DFT results

formula	space group	method	result
InKO$_2$	P6$_3$/mmc, #194	DFT (PBEsol)	volume of the unit cell (8 atoms) 115.5 Å³; volume per atom 14.43 Å³
FeNb$_8$	Fmmm, #69	MACE-MPA-0 (machine-learned potential)	volume of the unit cell 629.1 Å³; number of atoms in the cell 36
K4ZnO3	P-1	r2SCAN meta-GGA	volume of the unit cell (Z = 4) 610.9 Å³; volume per atom 19.09 Å³
V$_4$NiCdMg$_2$Cu$_2$O$_{16}$	C2/m, #12	r2SCAN+U	volume of the unit cell (52 atoms) 589.2 Å³